Calculated properties

DFT (r2SCAN) gives orthorhombic Ca2GePd (#38) a hyperbolic spectral bandwidth Δ(ħω) of 0.22 eV and an average interband ε₂ between 800 and 2500 nm of 9.4.
DFT (r2SCAN) gives monoclinic Ca3Cu4Si2 (#12) a hyperbolic spectral bandwidth Δ(ħω) of 0.00 eV and an average interband ε₂ between 800 and 2500 nm of 31.
DFT (r2SCAN) predicts that orthorhombic Ni3Y3Zn8 (#71) has a hyperbolic spectral bandwidth Δ(ħω) of 0.00 eV and an average interband ε₂ between 800 and 2500 nm of 51.
DFT (r2SCAN) gives tetragonal AsPt5Tl (#123) a hyperbolic spectral bandwidth Δ(ħω) of 0.00 eV and an average interband ε₂ between 800 and 2500 nm of 39.
DFT (r2SCAN) predicts that Th2BeC2 (I4/mmm) has a hyperbolic spectral bandwidth Δ(ħω) of 0.00 eV and an average interband ε₂ between 800 and 2500 nm of 11.
DFT (r2SCAN) gives monoclinic Ta5Ti (#11) a hyperbolic spectral bandwidth Δ(ħω) of 0.00 eV and an average interband ε₂ between 800 and 2500 nm of 32.
DFT (r2SCAN) gives tetragonal Co2PtZr5 (#140) a hyperbolic spectral bandwidth Δ(ħω) of 0.00 eV and an average interband ε₂ between 800 and 2500 nm of 53.
DFT (r2SCAN) gives tetragonal Pd12Ti3Zn (#123) a hyperbolic spectral bandwidth Δ(ħω) of 0.00 eV and an average interband ε₂ between 800 and 2500 nm of 31.